rutile SnO2, at 4 GPa
functional: HSE06@PBE
theoretical bandgap energy: 2.96 eV
observed: SnO2 (P42/mnm): band gap 3.6 eV (n-type)